Simulation summary

Q: What does r2SCAN give for Sc$_{4}$FeIr$_{3}$ (I4/mmm)?
A: The nearest-neighbour Sc–Ir distance is 2.77 Å and the nearest-neighbour Sc–Fe distance is 2.79 Å.

Q: What does r2SCAN give for Mn$_{2}$RhIr (I4/mmm)?
A: The nearest-neighbour Mn–Ir distance is 2.64 Å and the nearest-neighbour Mn–Rh distance is 2.64 Å.

Q: What does r2SCAN give for Au$_{4}$Sn$_{2}$Sb (P2$_{1}$/m)?
A: The nearest-neighbour Au–Sb distance is 2.73 Å, the smallest gold–gold separation d$_{min}$ is 2.80 Å and the nearest-neighbour Au–Sn distance is 2.82 Å.

Q: What does r2SCAN give for Y$_{5}$GaSi$_{2}$ (I4/mcm)?
A: The smallest silicon–silicon separation d$_{min}$ is 2.71 Å, the nearest-neighbour Y–Si distance is 2.94 Å and the nearest-neighbour Y–Ga distance is 3.19 Å.

Q: What does r2SCAN+rVV10 give for SrAg2SnSe2S2 (C2)?
A: The nearest-neighbour Sn–S distance is 2.41 Å, the nearest-neighbour Ag–S distance is 2.48 Å, the nearest-neighbour Sn–Se distance is 2.53 Å and the nearest-neighbour Sr–Se distance is 3.25 Å.

Task: estimate the r2SCAN result for La$_{6}$CoIr$_{2}$Au (R3).
Answer: nearest-neighbour La–Co distance 2.78 Å, nearest-neighbour La–Ir distance 2.91 Å and nearest-neighbour La–Au distance 3.09 Å

Q: What does r2SCAN+U give for Ba4FeRe2O12 (C2/m)?
A: The nearest-neighbour Re–O distance is 1.81 Å, the nearest-neighbour Fe–O distance is 2.06 Å and the nearest-neighbour Ba–O distance is 2.81 Å.

Q: What does r2SCAN+rVV10 give for K$_{2}$TlBiCl$_{6}$ (R3)?
A: The nearest-neighbour Bi–Cl distance is 2.71 Å, the nearest-neighbour K–Cl distance is 3.08 Å and the nearest-neighbour Tl–Cl distance is 3.08 Å.

Task: estimate the r2SCAN result for SrNiIn$_{4}$ (Cmcm).
Answer: nearest-neighbour Ni–In distance 2.55 Å, smallest indium–indium separation d$_{min}$ 2.92 Å and nearest-neighbour Sr–In distance 3.36 Å

Task: estimate the r2SCAN result for Sr$_{6}$PtAu$_{2}$ (Pnnm).
Answer: nearest-neighbour Sr–Pt distance 3.00 Å and nearest-neighbour Sr–Au distance 3.12 Å

Q: What does r2SCAN give for ordered Hf$_{0.5}$Ti$_{0.5}$PdCuIn (P$\bar{4}$m2)?
A: The nearest-neighbour Cu–In distance is 2.73 Å, the nearest-neighbour Ti–Cu distance is 2.73 Å, the nearest-neighbour Pd–In distance is 2.74 Å, the nearest-neighbour Ti–Pd distance is 2.74 Å and the nearest-neighbour Hf–Pd distance is 2.79 Å.

Task: estimate the r2SCAN+U result for NbVO$_{4}$ (I4$_{1}$md).
Answer: nearest-neighbour Nb–O distance 1.93 Å and nearest-neighbour V–O distance 1.98 Å

Task: estimate the r2SCAN+rVV10 result for BaAg2Se2 (I4/mmm).
Answer: nearest-neighbour Ag–Se distance 2.76 Å and nearest-neighbour Ba–Se distance 3.41 Å

Q: What does r2SCAN+U give for Fe(BF$_{4}$)F (C2/c)?
A: The nearest-neighbour B–F distance is 1.40 Å and the nearest-neighbour Fe–F distance is 1.92 Å.

Task: estimate the r2SCAN result for LaNi$_{2}$Ir (R3m).
Answer: nearest-neighbour Ni–Ir distance 2.45 Å, smallest nickel–nickel separation d$_{min}$ 2.47 Å and nearest-neighbour La–Ni distance 2.65 Å

Task: estimate the r2SCAN+rVV10 result for CsMnTe$_{2}$ (C2/m).
Answer: nearest-neighbour Mn–Te distance 2.71 Å and nearest-neighbour Cs–Mn distance 3.76 Å

Q: What does r2SCAN+rVV10 give for Tl$_{2}$ErBr$_{5}$ (C2/c)?
A: The nearest-neighbour Er–Br distance is 2.71 Å and the nearest-neighbour Tl–Br distance is 3.16 Å.

Task: estimate the r2SCAN result for NaBi$_{2}$RhO$_{6}$ (R3).
Answer: nearest-neighbour Rh–O distance 2.00 Å, nearest-neighbour Bi–O distance 2.18 Å and nearest-neighbour Na–O distance 2.25 Å

Q: What does r2SCAN+rVV10 give for BiInTe (Pnma)?
A: The nearest-neighbour In–Te distance is 2.85 Å and the nearest-neighbour Bi–In distance is 2.89 Å.

Q: What does r2SCAN+rVV10 give for Y$_{6}$InSi$_{2}$Se$_{3}$ (C2/m)?
A: The nearest-neighbour Y–Se distance is 2.85 Å, the nearest-neighbour Y–Si distance is 2.87 Å and the nearest-neighbour Y–In distance is 3.00 Å.

Task: estimate the r2SCAN+rVV10 result for Rb2SrPaS4 (P2/m).
Answer: nearest-neighbour Pa–S distance 2.72 Å, nearest-neighbour Sr–S distance 2.97 Å and nearest-neighbour Rb–S distance 3.26 Å

Q: What does r2SCAN give for Ag$_{5}$ClF$_{4}$ (I4/m)?
A: The nearest-neighbour Ag–F distance is 2.37 Å and the nearest-neighbour Ag–Cl distance is 2.54 Å.

Q: What does r2SCAN+rVV10 give for PtIrTe$_{3}$ (R$\bar{3}$m)?
A: The nearest-neighbour Pt–Te distance is 2.60 Å and the nearest-neighbour Ir–Te distance is 2.65 Å.

Q: What does r2SCAN give for Fe$_{2}$CoAl (Immm)?
A: The nearest-neighbour Fe–Co distance is 2.42 Å and the nearest-neighbour Co–Al distance is 2.47 Å.